{"formula": "KAgZnS₂", "sg": "Cmme", "xc": "r2SCAN + spin-orbit coupling", "valence-band spin splitting Δ_v [meV]": 0.00, "spin-splitting parameter α of the valence band [eV Å]": 0.00, "conduction-band spin splitting [meV]": 0.00, "CB spin-splitting coefficient α [eV Å]": 0.00}
{"formula": "Cs₂Be₂AsP", "sg": "Cm", "xc": "r2SCAN + spin-orbit coupling", "valence-band spin splitting Δ_v [meV]": 2, "spin-splitting parameter α of the valence band [eV Å]": 0.07, "conduction-band spin splitting [meV]": 1}
{"formula": "CuInTiS₃", "sg": "P2₁/m", "xc": "r2SCAN + spin-orbit coupling", "valence-band spin splitting Δ_v [meV]": 0.00, "spin-splitting parameter α of the valence band [eV Å]": 0.00, "conduction-band spin splitting [meV]": 0.00, "CB spin-splitting coefficient α [eV Å]": 0.00}
{"formula": "C₂₀H₂₀S₂", "sg": "P-1", "xc": "r2SCAN + spin-orbit coupling", "valence-band spin splitting Δ_v [meV]": 0.00, "spin-splitting parameter α of the valence band [eV Å]": 0.00, "conduction-band spin splitting [meV]": 0.00, "CB spin-splitting coefficient α [eV Å]": 0.00}
{"formula": "Ba₅As₃H", "sg": "P6₃/mcm", "xc": "r2SCAN + spin-orbit coupling", "valence-band spin splitting Δ_v [meV]": 0.00, "spin-splitting parameter α of the valence band [eV Å]": 0.00, "conduction-band spin splitting [meV]": 0.00, "CB spin-splitting coefficient α [eV Å]": 0.00}
{"formula": "C16H12ClFO2S", "sg": "P-1", "xc": "r2SCAN + spin-orbit coupling", "valence-band spin splitting Δ_v [meV]": 0.00, "spin-splitting parameter α of the valence band [eV Å]": 0.00, "conduction-band spin splitting [meV]": 0.00, "CB spin-splitting coefficient α [eV Å]": 0.00}
{"formula": "KLuGe2O6", "sg": "C2/c", "xc": "r2SCAN + spin-orbit coupling", "valence-band spin splitting Δ_v [meV]": 0.00, "spin-splitting parameter α of the valence band [eV Å]": 0.00, "conduction-band spin splitting [meV]": 0.00, "CB spin-splitting coefficient α [eV Å]": 0.00}
{"formula": "Cs2KCl3", "sg": "P-3m1", "xc": "r2SCAN + spin-orbit coupling", "valence-band spin splitting Δ_v [meV]": 0.00, "spin-splitting parameter α of the valence band [eV Å]": 0.00, "conduction-band spin splitting [meV]": 0.00, "CB spin-splitting coefficient α [eV Å]": 0.00}
{"formula": "SrTaO₂N", "sg": "Ama2", "xc": "r2SCAN + spin-orbit coupling", "valence-band spin splitting Δ_v [meV]": 0.00, "conduction-band spin splitting [meV]": 0.00, "CB spin-splitting coefficient α [eV Å]": 0.11}
{"formula": "TeO₂", "sg": "Pnma", "xc": "r2SCAN + spin-orbit coupling", "valence-band spin splitting Δ_v [meV]": 0.00, "spin-splitting parameter α of the valence band [eV Å]": 0.00, "conduction-band spin splitting [meV]": 0.00, "CB spin-splitting coefficient α [eV Å]": 0.00}
{"formula": "SrAg₂SiSe₂S₂", "sg": "C2", "xc": "r2SCAN + spin-orbit coupling", "valence-band spin splitting Δ_v [meV]": 0.00, "spin-splitting parameter α of the valence band [eV Å]": 0.06, "conduction-band spin splitting [meV]": 0.00, "CB spin-splitting coefficient α [eV Å]": 0.05}
{"formula": "Ca5GeSe6", "sg": "C2/m", "xc": "r2SCAN + spin-orbit coupling", "valence-band spin splitting Δ_v [meV]": 0.00, "spin-splitting parameter α of the valence band [eV Å]": 0.00, "conduction-band spin splitting [meV]": 0.00, "CB spin-splitting coefficient α [eV Å]": 0.00}
{"formula": "Cs₂ZrMo₃O₁₂", "sg": "C2/c", "xc": "r2SCAN + spin-orbit coupling", "valence-band spin splitting Δ_v [meV]": 0.00, "spin-splitting parameter α of the valence band [eV Å]": 0.00, "conduction-band spin splitting [meV]": 0.00, "CB spin-splitting coefficient α [eV Å]": 0.00}
{"formula": "AgScSi₂O₆", "sg": "C2/c", "xc": "r2SCAN + spin-orbit coupling", "valence-band spin splitting Δ_v [meV]": 0.00, "spin-splitting parameter α of the valence band [eV Å]": 0.00, "conduction-band spin splitting [meV]": 0.00, "CB spin-splitting coefficient α [eV Å]": 0.00}
{"formula": "CsSrHF₂", "sg": "P4/mmm", "xc": "r2SCAN + spin-orbit coupling", "valence-band spin splitting Δ_v [meV]": 0.00, "spin-splitting parameter α of the valence band [eV Å]": 0.00, "conduction-band spin splitting [meV]": 0.00, "CB spin-splitting coefficient α [eV Å]": 0.00}
{"formula": "Na2LiI2Br", "sg": "Cmc21", "xc": "r2SCAN + spin-orbit coupling", "valence-band spin splitting Δ_v [meV]": 0.00, "conduction-band spin splitting [meV]": 0.00}